formula; space group; case; method; remark; result
CuAl3As2Se2; P-4m2; N on Se's site; r2SCAN with HSE06 band edges; further charges may be stable; "zero phonon line (electron capture at charge 0) 1.45 eV; relaxation energy (electron capture at charge 0) 0.10 eV; emission peak if radiative (electron capture at charge 0) 1.34 eV; emission width at 300 K (electron capture at charge 0) 0.17 eV"
Lu5GaS9; P-1; Lu vacancy, site 2i at 0.25 0.49 0.01; r2SCAN with HSE06 band edges; further charges may be stable; "zero phonon line (electron capture at charge +1) 1.38 eV; classical barrier to nonradiative capture (electron capture at charge +1) 0.00 eV"
InAlTe3; #9; V_Al; r2SCAN+rVV10 with HSE06 band edges; -; "zero phonon line (hole capture at charge -2) 1.05 eV; relaxation energy (hole capture at charge -2) 0.52 eV; mean phonon energy (hole capture at charge -2) 8 meV; lower bound on the Huang Rhys factor (hole capture at charge -2) 65.2; classical barrier to nonradiative capture (hole capture at charge -2) 0.14 eV; emission peak if radiative (hole capture at charge -2) 0.53 eV"
V2O5; #12; S_O, 4i site at (0.15, 0, 0.48); r2SCAN+rVV10 with HSE06 band edges; further charges may be stable; "zero phonon line (hole capture at charge +2) 1.94 eV; relaxation energy (hole capture at charge +2) 0.86 eV; mean phonon energy (hole capture at charge +2) 67 meV; lower bound on the Huang Rhys factor (hole capture at charge +2) 12.9; classical barrier to nonradiative capture (hole capture at charge +2) 0.34 eV; emission peak if radiative (hole capture at charge +2) 1.08 eV"